Simulation summary

| crystal | method | remark | result |
|---|---|---|---|
| MoO3(100)/MgAs4(100) interface | r2SCAN+rVV10 | - | work of separation 0.88 J/m²; shortest distance across 1.99 Å; interface dipole 2.40 eV |
| TaSi2(0001)/In4Sn3O12(001) interface | r2SCAN+rVV10 | this method failed a lab check: work of separation | work of separation 2.33 J/m² |
| Fm-3m Ar(111) on P21/m V2O5(001) | r2SCAN+rVV10 | - | work of separation 0.122 J/m²; shortest distance across 3.47 Å; interface dipole -0.0552 eV |
| ZnTe(110)/monoclinic HfO2(10-1) interface | r2SCAN+rVV10 | - | work of separation 0.49 J/m²; shortest distance across 1.94 Å; interface dipole 0.12 eV |